Calculated properties

1. AlAu4Ti (space group C2/m): r²SCAN reflectance (450 nm) 50 %, reflectance (550 nm) 52 %, reflectance (633 nm) 56 %, reflectance (650 nm) 56 %
2. MnMgO4 (space group C2221): r2SCAN+U quadrupole coupling size (Mn) 45.4 MHz, highest NQR line (Mn) 12.3 MHz
3. Tb3ONSe2 (space group C2/m), V on Tb's site, site 4i at 0.39 0 0.06, in the growth that favours it most: r2SCAN with HSE06 band edges (remark: further charges may be stable) formation energy with Fermi level in mid gap 2.26 eV
4. AuAlSnTe4 (space group C2): AMSET without the carriers' screening of phonons (r2SCAN's bands fitted to HSE06's, with spin-orbit coupling) share of polar phonons in the pure crystal's scattering of holes at 600 K 73 %, ratio of the best axis's peak power factor with holes at 600 K by AMSET to the worst axis's at that doping 2.7, peak power factor with holes at 600 K by AMSET along the best axis 17.0 μW/(cm K²), conductivity with 10¹⁹ holes per cm³ at 600 K by AMSET 20 S/cm, mobility with 10¹⁹ holes per cm³ at 600 K by AMSET 12 cm²/(V s)
5. Ca3Lu2O6 (space group C2/m): r²SCAN shear modulus 68 GPa, Young's modulus 169 GPa
6. (1 0 0)-oriented Al9Ir3Gd2 surface (space group Cmcm), top layer GdIrAl2, then Al: r²SCAN moment within spheres of topmost atoms (Gd) 7.15 μB
7. Pb3CuY5 (space group P63/mcm): r²SCAN mean Bader basin volume (Y) 18.2 Å³, mean Bader basin volume (Cu) 24.7 Å³, mean Bader basin volume (Pb) 42.6 Å³
8. IrCa2C2 (space group P-3m1): r²SCAN shear modulus 31.3 GPa, Young's modulus 83.4 GPa, Poisson ratio 0.33, density 5.34 g/cm³, hydrostatic bulk modulus 70.5 GPa, universal anisotropy index 12
9. BiZn4Ba2P3 (space group C222): MACE-MPA-0 (machine-learned potential) (remark: doubtful: it relaxed to a cell whose proportions differ from the given one's by over 8%) bulk modulus 62 GPa
10. Y4N2S3 (space group Pnnm), O incorporated on the N sublattice (O_N), defect formation energy minimized over growth conditions: r2SCAN with HSE06 band edges (remark: further charges may be stable) formation energy with Fermi level in mid gap -0.88 eV
11. Ir5Mo3 (space group Amm2): r²SCAN elastic constant (C44) 193 GPa, elastic constant (C55) 188 GPa, elastic constant (C66) 189 GPa
12. zirconium tetrafluoride (space group P42/m): r²SCAN calculated band gap 5.83 eV
13. AcLa2K3Te6 (space group C2/m): HSE06 calculated least direct gap 2.63 eV, calculated band gap with spin-orbit coupling 2.00 eV, calculated least direct gap with spin-orbit coupling 2.49 eV
14. L12 Pd3V, under uniaxial strain of +4.5% in the [001] direction, other dimensions fixed: BEEF-vdW (remark: doubtful) mean Fermi velocity 2.137 10⁵ m/s
15. amorphous As23Te36Se41: r2SCAN with HSE06's shift (remark: a learned potential made the glass; this method failed a lab check: Tauc gap, between like materials) calculated Tauc gap 0.906 eV
16. amorphous 44.9Ta2O5·21.7BaO·18.8ZrO2·14.5GeO2: r2SCAN+rVV10 (remark: a learned potential made the glass; this method failed its lab check; its conductivities tend to be low) Allen-Feldman thermal conductivity at 300 K 0.627 W/(m K), thermal diffusivity at 300 K 0.288 mm²/s
17. BaSbO2Cl (space group Cmcm), T/K = 600: r²SCAN median speed (heat carriers along the worst direction) 1.7 km/s, median lifetime (heat carriers along the worst direction) 13 ps
18. MnY2Ge4O12 (space group Cmme): r2SCAN+U mean Bader basin volume (Y) 12.3 Å³, mean Bader basin volume (Mn) 10.9 Å³, mean Bader basin volume (Ge) 7.6 Å³, mean Bader basin volume (O) 14.9 Å³
19. GaHf3O (space group Cmcm): r²SCAN shear modulus 74 GPa, Young's modulus 193 GPa
20. V3Pd (space group Cmmm): r²SCAN magnetic moment 0.00 μB/atom
21. Ba6ZrS8 (space group Fm-3m): revTPSS (remark: doubtful: it includes the strain energy of another functional's geometry) formation energy -2.10 eV/atom
22. Os2EuP2 (space group I4/mmm): r²SCAN magnetisation 0.90 T, spin polarisation at Fermi level 35 %
23. sodium peroxide (space group P-62m), holes: r2SCAN with spin–orbit coupling Seebeck coefficient at 600 K (doping 1e+18 per cm³) 803 μV/K, Seebeck coefficient at 600 K (doping 1e+19 per cm³) 605 μV/K, Seebeck coefficient at 600 K (doping 1e+20 per cm³) 407 μV/K, Seebeck coefficient at 600 K (doping 1e+21 per cm³) 216 μV/K
24. film of Ni(001) on wurtzite-structured BeO(10−10): r2SCAN+rVV10 spacing 2.05 Å